Computed values

Task: estimate the r2SCAN result for CaYGa₃O₇ [Cmm2].
Answer: magnetic moment 0.00 μB/formula unit

Q: What does r2SCAN give for Lu₂RhPd [Fm3̄m]?
A: The total spin moment is 0.00 μB per formula unit.